Simulation summary

## Mg3Rh2Pt in P-3m1, no. 164
r²SCAN results
NN Mg–Rh separation: 2.66 Å
NN Mg–Pt separation: 2.69 Å

## RhSBr in C2/m, no. 12
r2SCAN+rVV10 results
NN Rh–S separation: 2.30 Å
NN Rh–Br separation: 2.61 Å

## La2Ru4Ge3P in P4mm, no. 99
r²SCAN results
NN Ru–P separation: 2.34 Å
NN Ru–Ge separation: 2.42 Å
NN La–Ru separation: 3.26 Å
NN La–Ge separation: 3.29 Å

## Rh2SbTe3 in Pm, no. 6
r²SCAN results
NN Rh–Te separation: 2.64 Å
NN Rh–Sb separation: 2.65 Å

## Ba2PdPtAu6 in C2/m, no. 12
r²SCAN results
NN Pd–Au separation: 2.68 Å
NN Pt–Au separation: 2.69 Å
NN Ba–Au separation: 3.25 Å

## TiRhSi in P2_1/m, no. 11
r²SCAN results
NN Rh–Si separation: 2.37 Å
NN Ti–Si separation: 2.63 Å

## Ba6Pd2O in P2_1/c, no. 14
r²SCAN results
NN Ba–O separation: 2.68 Å
NN Ba–Pd separation: 3.16 Å

## MnZrF6 in R-3
r2SCAN+U results
NN Zr–F separation: 2.02 Å
NN Mn–F separation: 2.11 Å

## double perovskite Cs2BiCuCl6 in Fm-3m
r2SCAN+rVV10 results
NN Cu–Cl separation: 2.49 Å
NN Bi–Cl separation: 2.72 Å
NN Cs–Cl separation: 3.68 Å

## RhRuTe6 in P-1, no. 2
r2SCAN+rVV10 results
NN Ru–Te separation: 2.62 Å
NN Rh–Te separation: 2.64 Å

## BaInCl3 in P21/m
r2SCAN+rVV10 results
NN In–Cl separation: 3.00 Å
NN Ba–Cl separation: 3.10 Å

## Tl2MnBr3Cl in Immm, no. 71
r2SCAN+U+rVV10 results
NN Mn–Cl separation: 2.47 Å
NN Mn–Br separation: 2.62 Å
NN Tl–Br separation: 3.22 Å

## Dy4PdGa12 in Im-3m, no. 229
r²SCAN results
NN Pd–Ga separation: 2.54 Å
closest Ga–Ga contact distance: 2.75 Å
NN Dy–Ga separation: 3.02 Å

## La6PtIn2 in P-62m, no. 189
r²SCAN results
NN La–Pt separation: 2.98 Å
NN La–In separation: 3.44 Å

## W2Fe3P in P63/mmc
r²SCAN results
closest Fe–Fe contact distance: 2.35 Å
NN Fe–P separation: 2.36 Å
NN W–Fe separation: 2.74 Å

## ScGa2Br5 in C2/c, no. 15
r2SCAN+rVV10 results
NN Sc–Br separation: 2.59 Å
NN Ga–Br separation: 2.80 Å